r²SCAN run on Fe14ZnGe (space group Cmmm) finished: total magnetic moment = 36.52 μB per formula unit
GGA-PBE run on Nb2SnB2 (niobium tin boride) (space group P-6m2) finished: net magnetic moment = 0.00 μB/formula unit